DFT results

intermetallic YZrRu2 (P4/mmm), dilute Fe solute | r2SCAN meta-GGA | dissolution energy of iron: 1.02 eV | iron solution energy E_sol at saturation: 1.02 eV | ΔV per Fe atom: 1.5 Å3